First-principles data

Compound & Symmetry & Functional & ⟨q$_{Bader}$⟩(Np) [e] & ⟨q$_{Bader}$⟩(Se) [e] & ⟨q$_{Bader}$⟩(I) [e] \\
\hline
NpSe2I12 & R-3m & r2SCAN+rVV10 & 1.90 & 0.06 & -0.17 \\